DFT results

CIn2O (space group I-42d, #122) by SevenNet-0 (machine-learned potential) -> atomic volume 17 Å^3/atom
PdS2SeSn (space group C2/m, #12) by r2SCAN+rVV10 -> formation energy -0.5 eV per atom
La3Sn7 (space group Cmmm, #65) by r²SCAN -> superconducting pairing gap 0.35 meV, relative spread of the superconducting gap 85 %, London magnetic penetration depth 79 nm, ξ 170 nm, phonon-enhanced Sommerfeld coefficient 20 mJ/(K² mol of formula units), total DOS at the Fermi level (both spins) 0.44 per eV per atom
IrSnTe4 (space group C2, #5) by HSE -> DOS within ~0.4 eV of EF 0.341 states/eV per atom
klebelsbergite (H2O10SSb4), Sb vacancy defect, site 4a at 0.1 0.41 0.16, in equilibrium with the phases into which the crystal would decompose by r2SCAN with HSE06 band edges -> formation energy with the Fermi level at midgap 0.87 eV
B3CY2 (space group Pmm2, #25) by r²SCAN -> optical reflectivity R at 450 nm 40 %, optical reflectivity R at 550 nm 37 %, optical reflectivity R at 633 nm 35 %, optical reflectivity R at 650 nm 34 %
Bi10Ca2O17 (space group Cm, #8) by r2SCAN+rVV10 shifted to the HSE06 gap -> refractive index in the long-wavelength limit 2.28, electronic contribution to the dielectric constant 5.21, index of refraction n for 589 nm light 2.40, optical birefringence (λ → ∞) 0.101, birefringence at 589 nm 0.138, reciprocal dispersive power 13
Ta2Nb4Au3C3 (space group C2/c) by r²SCAN -> atomic volume 15 Å^3/atom
CuKPu2Te4 (space group Cmcm, #63) by r2SCAN+rVV10 -> nearest-neighbour bond length d(Cu–Te) 2.63 Å, nearest-neighbour bond length d(Pu–Te) 3.07 Å, nearest-neighbour bond length d(K–Te) 3.45 Å
Ca5In2 (space group R-3m, #166) by r²SCAN -> Ca 3d partial density of states at the Fermi level per eV per Ca atom 0.10, In 5s partial density of states at the Fermi level per eV per In atom 0.001, In 5p partial density of states at the Fermi level per eV per In atom 0.22
Cu2MgSe4Si (space group I-42m, #121), electrons by HSE06+SOC -> largest ratio of power factor to scattering time at 300 K 2.2 ×10¹⁰ W/(m K² s), largest ratio of power factor to scattering time at 600 K 8.6 ×10¹⁰ W/(m K² s), largest ratio of power factor to scattering time at 900 K 20 ×10¹⁰ W/(m K² s)
BaBrNSr (space group R3m, #160) by HSE -> theoretical Eg 2.7 eV
HfSi2(010) contact to rhombohedral GeTe(11-20) by r2SCAN+rVV10 with HSE06 band edges (remark: this method failed a lab check: a barrier's change between two metals on one substrate) -> ΦBn 0.56 eV
Cs2FeF6 (space group P-3m1), spins alternating (0001) planes by r²SCAN -> largest local spin magnetic moment μ_spin 3.732 μB
barium aluminate (BaAl2O4) (space group P6322, #182), holes by HSE06+SOC -> thermopower S with 1e+18 carriers/cm³ at 300 K 782 μV K⁻¹, thermopower S with 1e+19 carriers/cm³ at 300 K 584 μV K⁻¹, thermopower S with 1e+20 carriers/cm³ at 300 K 386 μV K⁻¹, thermopower S with 1e+21 carriers/cm³ at 300 K 189 μV K⁻¹
MoSi2Ti3 (space group P-3m1, #164), on the lattice of Ti3MoAl2 by r²SCAN -> DOS within ~0.2 eV of EF 0.732 states/eV per atom, Drude ħω_p (rms average over x, y and z) 3.333 eV, in-plane Drude plasma frequency 2.909 eV, intraband plasma frequency ωp (E ∥ c) 4.051 eV, ⟨ρλ⟩ (orientational average) 14.23 10⁻¹⁶ Ω m², resistivity–mean free path product in the basal plane 17.59 10⁻¹⁶ Ω m²